compound, space group, case, method, remark, net magnetization [μ_B/atom]
SrCaBiAmO₆, #2, -, r²SCAN, -, 0.0
SrMn2V2O8, I41cd, -, r2SCAN+U, -, 0.0
Mn₃Sn₂, #62, "(001) biaxial strain, ε∥ = -2.25%, ε⊥ = 0", mTASK, -, 2.1
ZrNb7, P4/mmm, -, r²SCAN, -, 0.0
MnAl (manganese aluminum), #221, "ε_[111] = -0.75%, uniaxial", HSE, -, 1.7
TiV(PO₄)₂, #1, -, r2SCAN+U, -, 0.1
Ca₂CoNi₂, #12, -, GGA-PBEsol, not the ground state, 0.0
TaV₃O₈, #71, -, r2SCAN+U, -, 0.3
Sr4Ru3O10, Cmce, -, r²SCAN, -, 0.4
Ba7SrTa16O48, P-31m, -, r2SCANh, -, 0.0
Hf2TiCrN4, Pmm2, +1.6% biaxial strain in the (100) plane, r²SCAN, -, 0.3
Hg2Zn3S5, Imm2, -, r2SCANh, -, 0.0
Mn₂ZnGe, #123, -, r²SCAN, -, 0.0
Ti₃Fe₂Co, #164, -, r²SCAN, -, 0.2
Co₂PdBi, #143, -, r2SCAN+rVV10, the magnetic order is undecided, 0.9
Sc₂TiZn, #123, -, r²SCAN, -, 0.0
LiNpCl₅, #15, -, r2SCAN+U, -, 0.4
CuAl2-type Zr₂Fe, -, -, r²SCAN, -, 0.5
MnPdRhS₄, #74, -, r²SCAN, -, 0.4
Y₂NiO₄, #139, in the La₂NiO₄ lattice, GAM, -, 0.0
Co₂NiCdN, #123, in the Co₂NiZnN lattice, SCAN, -, 0.6
Mn₅S₆, #163, -, r²SCAN, -, 0.0
Cs3MnBr7, P4/mbm, -, r2SCAN+U+rVV10, -, 0.3
CePaO₄, #141, -, r²SCAN, -, 0.2